MACE-MPA-0 (machine-learned potential) gives SSe3Sn5Te (space group I4mm) a unit cell volume (20 atoms) of 571.8 Å³.
r²SCAN+D3(BJ)-ATM gives Zr4InB2S (space group P-6m2) a unit cell volume (8 atoms) of 143.9 Å³.
LDA predicts that bct In has a unit cell volume (2 atoms) of 49.42 Å³.
GGA-PBEsol predicts that Ag2O4Sc (space group I41/a) has a unit cell volume (28 atoms) of 318.3 Å³.
GGA-PBEsol predicts that Ti8Ni2CuAg (space group I4/mmm) has a unit cell volume (24 atoms) of 359.1 Å³.
r²SCAN+rVV10 gives AsLa6Sb5 (space group C2/m) a unit cell volume (Z = 2) of 813.8 Å³.
RPBE gives Al2InN4Y (space group P-42m) a unit cell volume (8 atoms) of 110.9 Å³.
PET-OMat-S (machine-learned potential) gives C4CrMoW2 (space group P-62m) a unit cell volume of 241.0 Å³ and a number of atoms in the cell of 24.
GGA-PBEsol gives TiSi2 (space group P21/m) a unit cell volume of 83.45 Å³ and a number of formula units Z of 2.
SevenNet-0 (machine-learned potential) gives Cd3O2Se (space group P-3m1) a unit cell volume (6 atoms) of 97.92 Å³ and a volume per atom of 16.32 Å³.
PET-OMat-S (machine-learned potential) gives Au2GeMnSe4 (space group I-42m) a unit cell volume (Z = 2) of 413.1 Å³.
r²SCAN predicts that MoFeB3 (space group Cmcm) has a unit cell volume (Z = 4) of 168.6 Å³ and a volume per atom of 8.430 Å³.
PET-OMat-S+D3(BJ) (machine-learned potential) gives InGa5As6 (space group P3m1) a unit cell volume of 286.4 Å³ and a number of formula units Z of 1.
r²SCAN gives LaFeCN (space group P4/nmm) a unit cell volume of 101.5 Å³ and a number of formula units Z of 2.
PET-OMAD-S+D3(BJ) (machine-learned potential) gives kesterite Cu2GeS4Zn (space group I-4) a unit cell volume of 282.0 Å³ and a number of atoms in the cell of 16.
r²SCAN predicts that B11 TiAg (space group P4/nmm) has a unit cell volume of 68.53 Å³, a number of atoms in the cell of 4 and a volume per atom of 17.13 Å³.
CHGNet 0.3.0 (machine-learned potential) predicts that ST12 Ge (remark: doubtful: it relaxed to a cell whose proportions differ from the given one's by over 8%) has a unit cell volume of 250.9 Å³ and a number of atoms in the cell of 12.
r²SCAN gives KCa2N6 (space group I4/mmm) a unit cell volume (18 atoms) of 251.5 Å³.
r²SCAN predicts that Na3Sn (space group I4/mmm) has a unit cell volume of 220.6 Å³, a number of formula units Z of 2 and a volume per atom of 27.58 Å³.
r²SCAN predicts that Ge2LaSc3 (space group P4/nmm) has a unit cell volume (Z = 2) of 281.3 Å³ and a volume per atom of 23.44 Å³.
r²SCAN predicts that CoGe2MgO6 (space group C2/c) has a unit cell volume of 437.2 Å³, a number of formula units Z of 4 and a volume per atom of 10.93 Å³.
r²SCAN gives AgGa2LiSe4 (space group I-4) a unit cell volume of 385.8 Å³, a number of atoms in the cell of 16 and a volume per atom of 24.11 Å³.
rigid-ion Morse (force field) predicts that Ge2Mg3O8Zn (space group R-3m) has a unit cell volume (hexagonal axes) of 432.0 Å³ and a number of formula units Z of 3.
r²SCAN+SOC predicts that HfPd (space group P4/nmm) has a unit cell volume of 72.51 Å³ and a number of atoms in the cell of 4.
GGA-PBEsol predicts that Cd4SeTe5Zn2 (space group Pmm2) has a unit cell volume of 372.3 Å³ and a number of atoms in the cell of 12.
GGA-PBEsol predicts that Hg3O8W2Zn (space group P1) has a unit cell volume of 218.0 Å³, a number of atoms in the cell of 14 and a volume per atom of 15.57 Å³.
r²SCAN gives CoGe (space group P6/mmm) a unit cell volume of 80.76 Å³ and a number of formula units Z of 3.
r²SCAN predicts that As2BaCu2 (space group P4/nmm) has a unit cell volume of 199.1 Å³ and a number of formula units Z of 2.
SevenNet-0 (machine-learned potential) predicts that Co (space group Fm-3m) has a unit cell volume of 43.70 Å³ and a number of atoms in the cell of 4.
r²SCAN+U gives BiFe2LaO6 (space group R3) a unit cell volume (hexagonal axes, 30 atoms) of 369.0 Å³ and a volume per atom of 12.30 Å³.
PET-MAD-S 1.6 (machine-learned potential) gives skutterudite LaP12Ru4 a unit cell volume of 530.4 Å³ and a number of formula units Z of 2.
GGA-PBE gives ZrCr4Si2 (space group P42/mnm) a unit cell volume (14 atoms) of 189.7 Å³.